According to full matrix elements in PBEsol, on HSE06's bands, chalcopyrite NaPN2 has a hole mobility calculated with full matrix elements of 5 cm² V⁻¹ s⁻¹.